Formula & Space group & Theory & Phonon energy at 50% accumulation of the 77 K electrical resistivity [meV] \\
\hline
La$_{2}$NiSb$_{4}$ & P$\bar{4}$m2 & PBEsol with spin–orbit coupling & 11 \\
YAuAl$_{3}$ & I4mm & PBEsol with spin–orbit coupling & 10 \\
Ti$_{2}$SnC MAX phase & - & r²SCAN & 17 \\
VWMo$_{2}$ & Fm$\bar{3}$m & r²SCAN & 23 \\
NdPt & Cmcm & r²SCAN & 9.0 \\
BaSc2Sb2O & P4/mmm & r²SCAN & 14 \\
HoRh$_{2}$Ge$_{2}$ & I4/mmm & r²SCAN & 11 \\
YZnSn & P6$_{3}$/mmc & r²SCAN & 14 \\